Calculated properties

Within our DFT code (r2SCAN), WS2 with 20% MoS2, doped with 10^20.6 cm⁻³ Nb, grown at 1000 °C with anion share 0.87 is found to have a log10 of the holes per cm³ of 20.60 and a supersaturation of -0.161 eV.

Within VASP (PBEsol), GeSi alloy (Si fraction: 50%, dopant: Ga, doping level: 10^19.5/cm³, growth temperature: 850 °C) is found to have a log10 of the holes per cm³ of 19.50 and a supersaturation of -0.444 eV.

Within VASP (PBEsol with hybrid band edges), CdTe containing 10^19.2 As atoms/cm³, grown at 1000 °C and anion richness 0.3 (0 = anion-poor, 1 = anion-rich) is found to have a log10 of the holes per cm³ of 18.24, a log10 of the compensating charge per cm³ of 19.03 and a supersaturation of 0.0273 eV.

Within VASP (PBEsol), Ge:Ga (N_Ga = 10^19.8 cm⁻³, T_growth = 850 °C) is found to have a log10 of the holes per cm³ of 19.80.

Within VASP (PBEsol with hybrid band edges), aluminum-doped 4H-SiC with a doping concentration of 10^18.7 cm⁻³, grown at 1600 °C, an anion share of 1 and a hydrogen pressure of 10^0 bar (remark: hydrogen from H2 or its compound with the anion, whichever gives it the lower chemical potential) is found to have a log10 of the holes per cm³ of 16.39, a log10 of the compensating charge per cm³ of 14.91 and a supersaturation of -0.497 eV.

Within VASP (PBEsol with hybrid band edges), CuI with 10% CuBr, doped with 10^18 cm⁻³ S, grown at 180 °C with anion share 1 is found to have a log10 of the holes per cm³ of 18.78, an acceptor level of 0.354 eV, a log10 of the compensating charge per cm³ of 17.72, a log10 of the solubility per cm³ of 17.51 and a supersaturation of 0.0223 eV.

BAs containing 10^19.73 Be atoms/cm³, grown at 800 °C and anion richness 1 (0 = anion-poor, 1 = anion-rich) was studied in our DFT code (r2SCAN), where its log10 of the holes per cm³ equals 19.73 and its supersaturation equals 0.198 eV.

beryllium-doped GaAs with a dopant concentration of 10^18.85 cm⁻³, annealed at 500 °C after growth at 625 °C, an anion share of 1 and a hydrogen partial pressure of 10^−3 bar was studied in VASP (PBEsol with hybrid band edges), where its log10 of the holes per cm³ equals 18.83, its acceptor level equals 0.0202 eV, its log10 of the solubility per cm³ equals 19.39 and its supersaturation equals -0.193 eV.

GaSb, doped with 10^18.85 cm⁻³ Zn, grown at 625 °C with anion share 1 and 10^−3 bar of hydrogen, annealed at 500 °C was studied in VASP (PBEsol with hybrid band edges), where its log10 of the holes per cm³ equals 18.85, its acceptor level equals 0.0107 eV, its log10 of the solubility per cm³ equals 20.45 and its supersaturation equals -0.725 eV.

phosphorus-doped ZnTe with a dopant concentration of 10^17.4 cm⁻³, annealed at 400 °C after growth at 930 °C, an anion share of 0.5 and a hydrogen partial pressure of 10^0 bar was studied in HSE (33% exact exchange) defect energies in mass action, where its log10 of the holes per cm³ equals 17.38, its log10 of the compensating charge per cm³ equals 12.07 and its supersaturation equals -0.812 eV.

Within VASP (PBEsol with hybrid band edges), Li-doped (10^17 cm⁻³) ZnTe alloyed with 20% CdTe and grown at 950 °C with an anion share of 1 is found to have a log10 of the holes per cm³ of 17.72, an acceptor level of 0.0457 eV and a supersaturation of -0.972 eV.

Ge:Ga,Sn grown at 900 °C with [Ga] = 10^19.85 cm⁻³ and [Sn] = 10^20.7 cm⁻³ was studied in our DFT code (r2SCAN), where its log10 of the holes per cm³ equals 19.85 and its supersaturation equals -0.213 eV.

magnesium-doped GaP with a dopant concentration of 10^16.75 cm⁻³, annealed at 550 °C after growth at 1000 °C, an anion share of 0.3 and a hydrogen partial pressure of 10^−1 bar was studied in VASP (PBEsol with hybrid band edges), where its log10 of the holes per cm³ equals 16.74, its acceptor level equals 0.0392 eV, its log10 of the compensating charge per cm³ equals 12.66, its log10 of the solubility per cm³ equals 18.24 and its supersaturation equals -0.702 eV.

MoTe2 containing 10^18.5 Nb atoms/cm³, grown at 650 °C and anion richness 0.3 (0 = anion-poor, 1 = anion-rich) was studied in our DFT code (r2SCAN), where its log10 of the holes per cm³ equals 18.35, its acceptor level equals 0.0649 eV, its log10 of the solubility per cm³ equals 20.89 and its supersaturation equals -0.774 eV.

Within HSE (33% exact exchange) defect energies in mass action, (Be, Te)-codoped AlAs (10^19.12 and 10^19.1 cm⁻³, respectively) grown at 900 °C and an anion share of 0.34 is found to have a log10 of the holes per cm³ of 17.44, a log10 of the solubility per cm³ of 19.13 and a supersaturation of -0.0380 eV.

Within VASP (PBEsol with hybrid band edges), arsenic-doped ZnTe with a dopant concentration of 10^20.2 cm⁻³, annealed at 500 °C after growth at 1000 °C, an anion share of 0.23 and a hydrogen partial pressure of 10^−1 bar is found to have a log10 of the holes per cm³ of 20.02, a log10 of the solubility per cm³ of 19.56 and a supersaturation of 0.298 eV.